DFT results

r²SCAN+rVV10 predicts that Cs3CaSn2Br9 in #164 has a formation enthalpy of -1.64 eV atom⁻¹.
r²SCAN+rVV10 predicts that Nb2V3Mo in R-3m has a D(E) averaged from about 0.2 eV below to about 0.2 eV above EF of 0.696 states/eV per atom.
r2SCAN meta-GGA predicts that Nb2CoB2 in #127 has an unsigned quadrupole coupling constant (QCC) of Co of 5.26 MHz, a position of the highest-frequency peak in the cobalt NQR spectrum of 1.13 MHz, a zz component of the B electric-field-gradient tensor in its principal axis system of 0.31 ×10²¹ V/m², an asymmetry parameter η of the B EFG tensor of 0.94, an unsigned quadrupole coupling constant (QCC) of B of 0.307 MHz and a position of the highest-frequency peak in the boron NQR spectrum of 0.174 MHz.
r²SCAN with HSE06 band edges gives a bismuth antisite on the indium site in Bi3InMo2O12 in #15 (remark: further charges may be stable) a (+2/0) thermodynamic transition level above the valence band edge of 1.38 eV and a (+2/0) thermodynamic transition level below the conduction band edge of 2.58 eV.